YPt$_{3}$(100) on AgIn$_{5}$Se$_{8}$(001) / r2SCAN+rVV10 (remark: this method failed a lab check: work of separation) / work of separation W$_{sep}$ 1.65 J/m2
P-6m2 WN(10-10) on I41/a NbO2(100) / r2SCAN+rVV10 (remark: this method failed a lab check: work of separation) / work of separation W$_{sep}$ 1.29 J/m2
GeAsSe(001) on Ca$_{4}$Sb$_{2}$O(001) / r2SCAN+rVV10 / work of separation W$_{sep}$ 0.41 J/m2 / minimum distance across the interface d$_{min}$ 3.21 Å / interfacial dipole 0.38 eV
Ti$_{2}$AlN(0001) on Nb$_{4}$AlC$_{3}$(0001) / r2SCAN+rVV10 / work of separation W$_{sep}$ 4.75 J/m2 / minimum distance across the interface d$_{min}$ 2.68 Å / work function of the film minus that of the substrate 0.303 eV
NaBr(100) on CuRhO$_{2}$(01-12) / r2SCAN+rVV10 / work of separation W$_{sep}$ 0.644 J/m2 / minimum distance across the interface d$_{min}$ 2.48 Å / interfacial dipole -1.14 eV
Ca(111)/AlN(11−20) interface / r2SCAN+rVV10 (remark: this method failed its lab check) / work of separation W$_{sep}$ 2.05 J/m2 / interfacial work of adhesion (bounded above by 2γ of the metal) 1.12 J/m2 / contact angle 0 °
ZnP$_{2}$(001) on LiC(011) / r2SCAN+rVV10 / work of separation W$_{sep}$ 0.703 J/m2 / minimum distance across the interface d$_{min}$ 2.05 Å / interfacial dipole 1.93 eV
YbHg(111) on Na$_{3}$Sb(0001) / r2SCAN+rVV10 (remark: this method failed a lab check: work of separation) / work of separation W$_{sep}$ 1.04 J/m2
FeAl$_{3}$Si$_{2}$(110) on CaCl$_{2}$(110) / r2SCAN+rVV10 (remark: this method failed a lab check: work of separation) / work of separation W$_{sep}$ 0.37 J/m2
Ni$_{3}$Sn$_{4}$(001) on TiSi$_{2}$(001) [Fddd] / r2SCAN+rVV10 / work of separation W$_{sep}$ 2.57 J/m2 / minimum distance across the interface d$_{min}$ 2.30 Å / work function of the film minus that of the substrate 0.72 eV
cubic TaN(100) on CuAu$_{3}$(100) / r2SCAN+rVV10 / work of separation W$_{sep}$ 2.41 J/m2 / minimum distance across the interface d$_{min}$ 2.09 Å / work function of the film minus that of the substrate -1.83 eV
PrOI(001) on Ge(100) / r2SCAN+rVV10 / work of separation W$_{sep}$ 0.332 J/m2 / minimum distance across the interface d$_{min}$ 3.79 Å / interfacial dipole -0.0710 eV
CuZn(110)/B-terminated HfB$_{2}$(0001) interface / r2SCAN+rVV10 / work of separation W$_{sep}$ 3.59 J/m2 / interfacial work of adhesion (bounded above by 2γ of the metal) 3.23 J/m2 / contact angle 0 ° / interlayer distance at the interface 1.87 Å
PdCoO$_{2}$(01-15) on PtO$_{2}$(110) / r2SCAN+rVV10 (remark: this method failed a lab check: work of separation) / work of separation W$_{sep}$ 2.31 J/m2
TiAl(101) on Pd$_{2}$Si(11-21) / r2SCAN+rVV10 / work of separation W$_{sep}$ 3.61 J/m2 / minimum distance across the interface d$_{min}$ 2.47 Å / work function of the film minus that of the substrate -0.62 eV
Pca21 Bi2MoO6(110) on P42/mnm MgH2(100) / r2SCAN+rVV10 / work of separation W$_{sep}$ 0.71 J/m2 / minimum distance across the interface d$_{min}$ 1.94 Å
P63/mmc Co(10-10) on R-3m KYS2(10-11) / r2SCAN+rVV10 (remark: this method failed a lab check: work of separation) / work of separation W$_{sep}$ 1.10 J/m2
ZrTe$_{5}$(010) on Sr$_{2}$PdO$_{3}$(001) / r2SCAN+rVV10 (remark: this method failed a lab check: work of separation) / work of separation W$_{sep}$ 0.33 J/m2
HfSi(210) on CaPtF$_{6}$(10-11) / r2SCAN+rVV10 (remark: this method failed a lab check: work of separation) / work of separation W$_{sep}$ 2.17 J/m2
KCl(100) on cubic CdSe(110), fit 2 / r2SCAN+rVV10 / work of separation W$_{sep}$ 0.197 J/m2 / minimum distance across the interface d$_{min}$ 2.73 Å / interfacial dipole -0.837 eV
ZrB$_{2}$(11-20) on TiSi$_{2}$(010) [Cmcm] / r2SCAN+rVV10 / work of separation W$_{sep}$ 3.78 J/m2 / minimum distance across the interface d$_{min}$ 2.15 Å / work function of the film minus that of the substrate 0.30 eV
HfW$_{2}$(110) on IrGe(011) / r2SCAN+rVV10 / work of separation W$_{sep}$ 4.93 J/m2 / minimum distance across the interface d$_{min}$ 2.57 Å / work function of the film minus that of the substrate -0.677 eV
P63/mmc C(0001) on P42/mbc SeO2(100) / r2SCAN+rVV10 (remark: this method failed a lab check: work of separation) / work of separation W$_{sep}$ 0.154 J/m2
Mo$_{2}$N(100) on MgTe(10-10) / r2SCAN+rVV10 (remark: this method failed a lab check: work of separation) / work of separation W$_{sep}$ 1.06 J/m2
α-W(110) on HoMg(110) / r2SCAN+rVV10 / work of separation W$_{sep}$ 3.32 J/m2 / minimum distance across the interface d$_{min}$ 2.79 Å / work function of the film minus that of the substrate 1.32 eV
TmIn$_{3}$(110) on Gd$_{2}$O$_{3}$(110) / r2SCAN+rVV10 (remark: this method failed a lab check: work of separation) / work of separation W$_{sep}$ 1.36 J/m2
BaSe(100) on Rb$_{2}$ZnCl$_{4}$(001) / r2SCAN+rVV10 / work of separation W$_{sep}$ 0.303 J/m2 / minimum distance across the interface d$_{min}$ 3.20 Å / interfacial dipole 0.718 eV
Pm-3m HfIr3(100) on Pnma Ba3GeO(010) / r2SCAN+rVV10 (remark: this method failed a lab check: work of separation) / work of separation W$_{sep}$ 1.74 J/m2
TiC(100) on Ca$_{3}$PN(100), fit 2 / r2SCAN+rVV10 (remark: this method failed a lab check: work of separation) / work of separation W$_{sep}$ 1.23 J/m2
Mo(110)/Nb$_{2}$O$_{5}$(111) interface / r2SCAN+rVV10 (remark: this method failed a lab check: a work of adhesion's change between two substrates) / work of separation W$_{sep}$ 1.96 J/m2 / interfacial work of adhesion (bounded above by 2γ of the metal) 1.96 J/m2 / contact angle 115 °
Nb$_{4}$AlC$_{3}$(0001) on Cd(0001) / r2SCAN+rVV10 / work of separation W$_{sep}$ 2.69 J/m2 / minimum distance across the interface d$_{min}$ 2.83 Å / work function of the film minus that of the substrate 0.74 eV
P4/mbm Hf3Si2(100) on R-3m Ba2NF(10-14) / r2SCAN+rVV10 (remark: this method failed a lab check: work of separation) / work of separation W$_{sep}$ 1.52 J/m2